PdSn4 alloyed with Co at 1 of 4 Pd positions and Pb at 2 of 16 Sn positions by DFT (r2SCAN) => excess volume relative to the pure elements -4.21 %, ΔHf -0.173 eV/atom, energy above competing phases 0.017 eV/atom
NbRhZn2 in F-43m, #216 by DFT (r2SCAN) => distance to the convex hull 85 meV/atom, energy of cohesion 4.03 eV per atom, DOS at EF 0.07 per eV per atom, unrenormalized Sommerfeld coefficient γ0 0.64 mJ/(mol K²), density ρ 9.25 g cm⁻³
PdSc6Se3S2 in C2/m, #12 by DFT (r2SCAN) => distance to the convex hull 75 meV/atom, energy of cohesion 5.21 eV per atom, DOS at EF 0.50 per eV per atom, unrenormalized Sommerfeld coefficient γ0 14.2 mJ/(mol K²), density ρ 4.81 g cm⁻³
SrCoGe2 (11-20) in R-3m, #166, d_slab = 6.0 Å by PBEsol+DMFT => Sommerfeld constant 15.524 mJ/(mol K²)
LaYIr4 in F-43m, #216 by DFT (r2SCAN) => distance to the convex hull 28 meV/atom, energy of cohesion 6.89 eV per atom, DOS at EF 0.40 per eV per atom, unrenormalized Sommerfeld coefficient γ0 5.70 mJ/(mol K²), density ρ 14.93 g cm⁻³, heat of formation with spin-orbit effects included -0.800 eV per atom
LaCu2O4 in C2/c, #15 by r2SCAN+U, harmonic, at constant volume => phonon heat capacity at 298 K in the harmonic approximation (r2SCAN+U) 138.6 J/(mol K)
TiCuAu in I4mm by DFT (r2SCAN) => distance to the convex hull 0.0 meV/atom, energy of cohesion 4.32 eV per atom, DOS at EF 0.36 per eV per atom, unrenormalized Sommerfeld coefficient γ0 2.55 mJ/(mol K²), density ρ 11.35 g cm⁻³, heat of formation with spin-orbit effects included -0.347 eV per atom
ordered LaGe0.25Si0.75 in Pmm2, #25 by DFT (r2SCAN) => distance to the convex hull 15 meV/atom, energy of cohesion 5.04 eV per atom, DOS at EF 0.48 per eV per atom, unrenormalized Sommerfeld coefficient γ0 2.26 mJ/(mol K²), density ρ 5.65 g cm⁻³
NiCu15 in P-6m2 by PBEsol+DMFT => Sommerfeld constant 22.53 mJ/(mol K²)
wurtzite InN in P63mc, #186 by DFT (r2SCAN) => vib. entropy (50 K) 4.0 J/(mol K), vib. entropy (100 K) 13.8 J/(mol K), vib. entropy (200 K) 30.8 J/(mol K), vib. entropy (298 K) 44.8 J/(mol K), vib. entropy (600 K) 75.2 J/(mol K), vib. entropy (1000 K) 99.6 J/(mol K); vs lab value: standard entropy = 43.5 J/(mol K) (hexagonal, 298 K)
AgAu5Ga in P4/mmm, #123 by DFT (r2SCAN) => distance to the convex hull 29 meV/atom, energy of cohesion 3.33 eV per atom, DOS at EF 0.31 per eV per atom, unrenormalized Sommerfeld coefficient γ0 5.04 mJ/(mol K²), density ρ 15.3 g cm⁻³, heat of formation with spin-orbit effects included -0.069 eV per atom
fergusonite YNbO4 by DFT-PBEsol => directionally averaged linear coefficient of thermal expansion (CTE) at 300 K 8.090 10⁻⁶/K, thermodynamic Grüneisen parameter γth at 300 K 1.422, heat capacity Cp at 300 K 115.14 J/(mol K), third-law entropy at 298.15 K 111.30 J/(mol K)
Co2Pt in I4/mmm, #139 by DFT (r2SCAN) => distance to the convex hull 69 meV/atom, energy of cohesion 5.10 eV per atom, DOS at EF 0.76 per eV per atom, unrenormalized Sommerfeld coefficient γ0 5.40 mJ/(mol K²), density ρ 13.92 g cm⁻³, heat of formation with spin-orbit effects included -0.049 eV per atom
chalcopyrite BeGeP2, temperature: 300 by self-consistent phonons (a learned potential corrected by r2SCAN, on DFT's structure as the potential relaxed it when warm) => SCPH lattice vibrational free energy at 300 K (r2SCAN-corrected machine-learned force field) 36.2 meV/atom, vibrational entropy at 300 K from SCPH with an r2SCAN-corrected machine-learning potential 77.6 J/(mol K), minimum T with no imaginary phonon modes (SCPH + r²SCAN-corrected MLIP) 0.0 K, lattice anharmonicity σ at 300 K (SCPH with an r²SCAN-corrected force field, zero-point effects omitted) 0.15
Ni4Zn9 in I-43m, #217 by DFT (r2SCAN) => distance to the convex hull 68 meV/atom, energy of cohesion 2.60 eV per atom, DOS at EF 0.57 per eV per atom, unrenormalized Sommerfeld coefficient γ0 17.6 mJ/(mol K²), density ρ 8.19 g cm⁻³
Y6SbTe2Se3 in C2/m, #12 by r2SCAN+rVV10 => distance to the convex hull 27 meV/atom, energy of cohesion 5.28 eV per atom, DOS at EF 0.39 per eV per atom, unrenormalized Sommerfeld coefficient γ0 11.0 mJ/(mol K²), density ρ 6.03 g cm⁻³, heat of formation with spin-orbit effects included -1.781 eV per atom